| Formula | Symmetry | System | Method | Bulk modulus B_0 [GPa] | expt. |
|---|---|---|---|---|---|
| monoclinic Hf2AgGa3 | No. 8 | - | r2SCAN meta-GGA | 126 | - |
| tetragonal CuGeP2 | No. 122 | - | r2SCAN meta-GGA | 93 | - |
| LiAgMoO4 | I-4 | - | SevenNet-0 (machine-learned potential) | 33 | - |
| La3Mg2In | Cmmm | - | r2SCAN meta-GGA | 38 | - |
| orthorhombic Y3ThN4 | No. 65 | - | r2SCAN meta-GGA | 171 | - |
| helvite (Be3Mn4Si3O12S) | - | - | r2SCAN+U | 121 | bulk modulus = 111 GPa (helvite, single crystal, single-crystal compression) |
| orthorhombic Zr2CuRh | No. 65 | superlattice period 1 + 1 | MACE-MPA-0 (machine-learned potential) | 125 | - |
| cubic YZr3O | No. 221 | - | r2SCAN meta-GGA | 106 | - |
| monoclinic ordered MgZr0.5Ti1.5O5 | No. 8 | - | rigid-ion Morse (force field) | 163 | - |
| triclinic ordered Mg0.2Zn0.4Hg0.4Se0.4Te0.6 | No. 1 | - | PET-MAD-S 1.6+D3(BJ) (machine-learned potential) | 47 | - |
| C13H13F3O2 | P-1 | - | r2SCAN+rVV10 | 12 | - |
| tetragonal Rb5AgSOTe | No. 99 | - | SevenNet-l3i5 (machine-learned potential) | 15 | - |
| monoclinic CsAg2Cl2I | No. 11 | - | MACE-MPA-0 (machine-learned potential) | 8 | - |
| monoclinic Li2CuAlO4 | No. 10 | - | r2SCAN meta-GGA | 145 | - |
| triclinic Sr2V2O7 | - | - | r2SCAN meta-GGA | 58 | - |
| trigonal RuVCl6 | No. 157 | - | r2SCAN+U+rVV10 | 18 | - |